r2SCAN predicts that trigonal ordered Cs1.5K0.5RuO4 in P-3m1, no. 164 has an electrons per atom (filled shells, O 2p) of 4.8 and a band centre from the valence band top (filled shells, O 2p) of -3.69 eV.
r2SCAN+rVV10 gives Nb(100)/CaO(100) a shortest distance across of 2.21 Å and an interface dipole of 2.96 eV.
r2SCAN+rVV10 gives orthorhombic BiSc4Te3 in Cmmm, no. 65 a shear modulus of 35.7 GPa, a Young's modulus of 91.3 GPa, a Poisson ratio of 0.28, a density of 6.27 g/cm³, a hydrostatic bulk modulus of 68.4 GPa and a universal anisotropy index of 2.1.
r2SCAN+rVV10 gives OsOF4 in P212121 a mean Bader charge (Os) of 2.79 e, a mean Bader charge (O) of -0.52 e and a mean Bader charge (F) of -0.57 e.
LDA predicts that cubic ZnTe (+2.25% shear strain between [001] and [110]) has a lowest optical phonon at the zone centre (negative if imaginary) of 187.9 cm⁻¹.
r2SCAN with spin–orbit coupling predicts that electrons in SrGaSn in P63/mmc (remark: The undoped crystal's own electrons and holes change the coefficient by 10 μV/K or more up to 10²¹ per cm³ at 300 K, up to 10²¹ at 600 K and up to 10²¹ at 900 K, and the second set's often at heavier doping and lower temperature too. Those values hang on the overlap, and on giving electrons and holes the same relaxation time. r2SCAN can close a real gap. HSE06 gives these bands no gap) has a highest power factor over relaxation time (300 K) of 3.0 ×10¹⁰ W/(m K² s), a highest power factor over relaxation time (600 K) of 11 ×10¹⁰ W/(m K² s) and a highest power factor over relaxation time (900 K) of 19 ×10¹⁰ W/(m K² s).
r2SCAN+rVV10 predicts that Sr3SnO(111)/CaMg2Sb2(0001) has a shortest distance across of 1.92 Å and an interface dipole of 0.60 eV.
EV93 gives tetragonal C2HgN2 in I-42d, no. 122 (+4.5% shear strain between [110] and [001]) a hole mass (harmonic mean over directions) of 2.604 m_e.